TiPt2Zn2 [C2/m], (100) surface, 9.2 Å film
functional: GGA-PBEsol
work function φ: 4.3 eV